Calculated properties

We ran r2SCAN + spin-orbit coupling on LaBiOSe$_2$ [P4/nmm, No. 129] and found that its SOC-induced valence-band spin splitting is 0.00 meV, its VB spin-splitting coefficient α is 0.00 eV Å, its conduction-band spin splitting is 0.00 meV and its linear spin-splitting coefficient of the conduction band is 0.00 eV Å.
We ran r2SCAN + spin-orbit coupling on LiVCoGa [F$\bar{4}$3m, No. 216] and found that its SOC-induced valence-band spin splitting is 37 meV and its conduction-band spin splitting is 0.00 meV.
We ran r2SCAN + spin-orbit coupling on La2Pt2O5 [P42/m] and found that its SOC-induced valence-band spin splitting is 0.00 meV, its VB spin-splitting coefficient α is 0.00 eV Å, its conduction-band spin splitting is 0.00 meV and its linear spin-splitting coefficient of the conduction band is 0.00 eV Å.
When Na$_2$MgZnSb$_2$ [Ibam, No. 72] is calculated with r2SCAN + spin-orbit coupling, the SOC-induced valence-band spin splitting is 0.00 meV, the VB spin-splitting coefficient α is 0.00 eV Å, the conduction-band spin splitting is 0.00 meV and the linear spin-splitting coefficient of the conduction band is 0.00 eV Å.